First-principles data

According to MACE-MPA-0 (machine-learned potential), rhombohedral ZnSiTe3 in R3c has a unit-cell volume (hexagonal axes) of 808.7 Å³ and a number of formula units Z of 6.

At the SCAN level, cubic Sr2HfAlO6 in Fm-3m shows a cell volume V of 488.2 Å³, a number of atoms in the cell of 40 and a volume per atom of 12.21 Å³.

According to DFT (PBE), orthorhombic Pd9Se in Cmmm has a unit cell volume (Z = 4) of 640.4 Å³.

According to hybrid DFT (HSE06), tetragonal Li2MgSiTe4 in I-4 has a cell volume V of 490.3 Å³ and a number of atoms in the cell of 16.